Computed values

Crystal; Space group; Case; Method; Result
Ir₂P₂Sr; No. 154; -; r²SCAN; "maximum longitudinal piezoelectric modulus e 0.99 C/m²; highest longitudinal piezoelectric charge constant d 13.0 pC/N; largest shear component of the piezoelectric strain tensor 27.1 pC/N; absolute value of the hydrostatic piezoelectric charge coefficient 0.0 pC/N; maximum longitudinal piezoelectric voltage coefficient g33* 32.6 mV m/N; largest electromechanical coupling k_t² 1.3 %"
ZrTa5Mo6; Immm; -; r²SCAN; "EFG tensor eigenvalue Vzz for Zr -1.15 ×10²¹ V/m²; ηQ(Zr) 0.10; unsigned quadrupole coupling constant (QCC) of Zr 4.92 MHz; maximum zirconium nuclear quadrupole resonance (NQR) frequency 1.47 MHz"
Ba2AsP; Cm; -; r²SCAN+rVV10; "vibrational free energy F_vib at T = 50 K 22 meV atom⁻¹; vibrational free energy F_vib at T = 100 K 16 meV atom⁻¹; vibrational free energy F_vib at T = 200 K -11 meV atom⁻¹; vibrational free energy F_vib at T = 298 K -49 meV atom⁻¹; vibrational free energy F_vib at T = 600 K -210 meV atom⁻¹; vibrational free energy F_vib at T = 1000 K -482 meV atom⁻¹"
AgGa₅S₄Se₄; No. 111; at 300 K; r²SCAN; "median speed of heat-carrying phonons along the highest-κ direction 1.4 km s⁻¹; median lifetime of phonons carrying heat along the best-conducting direction 13 ps"